DFT results

| Formula | Space group | Theory | NV (300 K) [cm^-3] | VB1–VB2 splitting in the spin channel of the VBM [eV] | Energy distance to the opposite-spin VBM [eV] |
|---|---|---|---|---|---|
| trigonal Pu₂ThO₆ | #164 | DFT-r2SCAN | 2.3e+20 | 0.41 | 1.63 |
| trigonal Cr₃SBr₇ | #156 | r2SCAN+U+rVV10 | 2.6e+20 | 0.00 | 0.20 |
| monoclinic UAcK₂Se₄ | #10 | r2SCAN+rVV10 | 4.1e+19 | 0.09 | 2.37 |
| orthorhombic AmSrO₄ | #57 | DFT-r2SCAN | 9.7e+19 | 0.00 | 1.08 |
| BaInVF6 | P3m1 | r2SCAN+U | 6e+20 | 0.02 | 0.35 |
| rhombohedral U₃CeRb₄Te₈ | #166 | r2SCAN+rVV10 | 2.2e+19 | 0.11 | 1.59 |
| monoclinic ScAgRbCl₆ | #5 | r2SCAN+rVV10 | 2.9e+20 | 0.37 | 0.28 |
| rhombohedral Li₃Fe₂P₃O₁₂ | - | r2SCAN+U | 6e+20 | 0.00 | 0.12 |
| tetragonal Ru₄CuSr₁₀O₂₀ | #87 | DFT-r2SCAN | 7.4e+20 | 0.39 | 0.00 |
| orthorhombic LiYbC₂N₄ | #60 | DFT-r2SCAN | 3e+19 | 0.02 | 0.06 |
| rhombohedral MoUMg₂O₆ | #146 | r2SCAN+U | 1.2e+21 | 0.02 | 1.67 |
| rhombohedral Mn₂BiTlO₆ | #146 | r2SCAN+U | 5.6e+19 | 0.12 | 1.15 |